r2SCAN meta-GGA run on HfScNaO4 [Pmc2_1] finished: heat of formation = -3.40 eV/atom
r2SCAN+rVV10 run on In2CrTe6 [P1] finished: heat of formation = -0.30 eV/atom
r2SCAN+rVV10 run on TeAt2 [P1] finished: heat of formation = 0.04 eV/atom
r2SCAN meta-GGA run on Ti12Sb3Te [Pmmm] finished: heat of formation = -0.43 eV/atom